Formula; Space group; Case; Functional; Remark; Result
TlHoF4; Cmcm; -; HSE06; 4f levels left out; calculated electronic band gap 5.4 eV
ordered Hf0.5Ti0.5SSe; Pm; N atom occupying a S lattice site (N_S) (next to 2 Hf and 1 Ti), 1 of 8 replaced; rev-vdW-DF2; -; electronic density of states near the Fermi level (within about 0.4 eV) 0.179 states/eV per atom
Pd-Au-Bi compound PdAuBi2; P-3m1; -; anisotropic Eliashberg theory in PBEsol; -; superconducting critical temperature T_c (anisotropic Migdal–Eliashberg) 0.7 K
Mn2TiNbO6; R3; -; r2SCAN; -; net magnetic moment μ 0.1 μ_B/atom